First-principles data

When SrRhCu2 in R-3m is calculated with r²SCAN, the ε1 at 633 nm is -0.05 and the optical dielectric constant (imaginary part, 633 nm) is 18.
We ran r2SCAN+rVV10 with HSE06 band edges on a PrH2(111)/KPrTe2(10-11) stack, lattice match 4 (remark: this method failed a lab check: a barrier's change between two metals on one substrate; 4f levels left out) and found that its Schottky barrier to the conduction band is 0.0394 eV and its Schottky barrier to the valence band is 1.56 eV.
When MgV4O10·4H2O(100) in P-1 (O-terminated, with H beneath, from the bulk band edges) is calculated with HSE, the surface EA is 4.40 eV.
We ran r2SCAN+rVV10 with HSE06 band edges on an Ag(111)/MgCl2(0001) stack (remark: this method failed a lab check: a barrier's change between two metals on one substrate) and found that its Schottky barrier to the conduction band is 1.88 eV and its Schottky barrier to the valence band is 5.12 eV.
We ran r2SCAN+rVV10 on GeSb2Te4(0001) with a cubic C(111) overlayer and found that its shortest film–substrate distance is 2.45 Å.
When a neutral tin-site vacancy (VSn) (site 1 of 3) in ZrSn3S7Te in P3m1 (supercell of 36 atoms) is calculated with HSE06+D3(BJ), the DOS within ~0.4 eV of EF is 0.021 states/eV per atom.
We ran r²SCAN on NaB3S5 in P1 and found that its occupation n_2p per B atom is 2.3, its occupation n_3p per S atom is 4.4 and its VBM-referenced center of mass of the occupied S 3p partial DOS is -2.60 eV.
We ran r2SCAN + SOC on hole-type charge carriers in C6H10N3O6PZn in P-1 (remark: The holes are so heavy that they may hop rather than move in bands, which the calculation assumes) and found that its Seebeck coefficient at room temperature and a carrier concentration of 1e+18 cm⁻³ is 733 μV K⁻¹, its Seebeck coefficient at room temperature and a carrier concentration of 1e+19 cm⁻³ is 534 μV K⁻¹ and its Seebeck coefficient at room temperature and a carrier concentration of 1e+20 cm⁻³ is 335 μV K⁻¹.
When CuTeF6 in P-1 is calculated with r2SCAN+U, the distance to the convex hull is 119 meV atom⁻¹, the mass per unit volume is 4.47 g/cc and the energy of formation including the spin-orbit interaction is -1.979 eV per atom.
When U4CoGa12 in Im-3m is calculated with r²SCAN, the avg. on-site spring constant k of U is 190 N/m, the avg. on-site spring constant k of Co is 130 N/m and the avg. on-site spring constant k of Ga is 94 N/m.
When W2MoS6 in P-6m2 is calculated with r2SCAN+rVV10, the first-neighbor distance r(Mo–S) is 2.40 Å and the first-neighbor distance r(W–S) is 2.41 Å.
We ran r2SCAN with HSE06 band edges on a substitutional cerium impurity at the zinc site (CeZn) in ordered ZnSe0.5S0.5 in P-4m2 and found that its number of unpaired electrons in the +2 charge state is 0.00, its number of unpaired electrons in the +1 charge state is 1 and its number of unpaired electrons in the 0 charge state is 2.
We ran r2SCAN with HSE06 band edges on crystalline RuTi on amorphous HfSiO4 with 4.5 O/nm² between them (remark: a learned potential made the glass; doubtful) and found that its Schottky barrier to the valence band is 4.391 eV.
We ran GGA-PBEsol on Ti2HfSb in P4/mmm and found that its stiffness matrix element C13 is 77.70 GPa, its stiffness matrix element C33 is 208.5 GPa, its stiffness matrix element C44 is 81.14 GPa, its directionally averaged bare plasma frequency is 3.199 eV, its intraband plasma frequency ωp (E ∥ ab) is 3.157 eV and its c-axis unscreened plasma energy is 3.280 eV.
We ran r²SCAN on Sr3MgTc2O9 in P-3m1 and found that its highest spin moment in any atom-centred sphere is 0.89 Bohr magnetons.
We ran r²SCAN on CaCrCuAs2 in I-4m2 and found that its CIE 1976 lightness is 66, its CIE a* is -1, its CIELAB b* is -1 and its CIELAB chroma C* is 2.